First-principles data

Task: estimate the r2SCAN result for a self-trapped hole in ScNbO4 (space group Pnc2).
Answer: polaron self-trapping energy 0.66 eV, height of the level above the top of the valence band 1.80 eV, distortion energy E_dist 1.14 eV and activation energy for hopping 0.21 eV

Task: estimate the r2SCAN result for a self-trapped electron in monoclinic Zn₂Li₃SbO₆ (space group C2/m).
Answer: polaron self-trapping energy 0.17 eV, E_c − E_t 1.82 eV, distortion energy E_dist 1.65 eV and activation energy for hopping 0.17 eV